First-principles data

Crystal & Symmetry & Method & Result \\
\hline
ZrAu3 & Pmmn & r²SCAN+rVV10 & total magnetic moment 0.00 μB/formula unit \\
Zr6Ag7F31 & #148 & PBE0 & total magnetic moment per formula unit 0.00 μB \\